| formula | symmetry | case | functional | remark | CBM depth below vacuum [eV] | observed |
|---|---|---|---|---|---|---|
| monoclinic SiGeO$_{4}$ | P2$_{1}$ | (100) slab, 13.2 Å thin film | PBEsol | - | 5.71 | - |
| ZrTiO$_{4}$ | - | (100) film, roughly 10 Å in thickness, outermost O sites occupied by S | r2SCAN | - | 4.76 | - |
| InGaAsSb | R3m | (11-20) surface, 8.6 Å film | PBEsol | - | 4.00 | - |
| monoclinic WMoO$_{6}$ | Pm | sheet, number of layers: 1 | LDA | doubtful | 7.37 | - |
| WSeTe | - | sheet | rSCAN | doubtful | 3.94 | - |
| zircon-type ThSiO$_{4}$ | - | (110) slab, 5.0 Å thin film | PBEsol | - | 2.99 | - |
| 2H-ZnS | - | (11$\bar{2}$0) slab, 3.8 Å thin film | HSE06 | - | 2.68 | ZnS (cubic, F-43m): surface electron affinity = 3.9 eV (298 K) |
| LiNbO3 | - | (10-11) film, about 9 Å thick | PBE | - | 3.64 | - |
| Ti2S3Se | - | sheet, +2% uniaxial strain along a shortest lattice vector | r2SCAN | - | 5.86 | - |
| In3GaSe4 | Pm | sheet, 2 layers | PBE+D3 | doubtful | 4.46 | - |
| As4SSe5 | - | sheet | PBE | - | 4.58 | - |
| monoclinic TaNbO$_{5}$ | Cm | (010) slab, 9.6 Å thin film | HSE06@PBE | - | 3.26 | - |
| PbICl | - | sheet | PBE | doubtful | 3.83 | - |
| trigonal KAgBr$_{2}$ | P$\bar{3}$m1 | (10$\bar{1}$0) slab, 3.7 Å thin film | PW91 | - | 2.85 | - |
| baddeleyite-type TiO$_{2}$ | - | (001) slab, 9.9 Å thin film | PBEsol | doubtful: the cells may differ in a second way, such as a distortion that only some of them made, so their differences needn't come from the stated change | 4.95 | TiO2 (phase not stated): surface electron affinity = 4.2 eV (approximate, solar cell photoanode) |
| trigonal In$_{2}$AlP$_{2}$As | P3m1 | (11$\bar{2}$0) slab, 8.3 Å thin film | PBE0@PBE | - | 3.39 | - |
| monoclinic AgCu$_{2}$Al$_{3}$O$_{6}$ | C2/m | (100) slab, 19.4 Å thin film | PBE+D3 | doubtful | 4.92 | - |
| LuInAsCl | - | point defect In$_{Lu}^{0}$ in a sheet, cell size N$_{atoms}$ = 36 | WC | doubtful | 4.79 | - |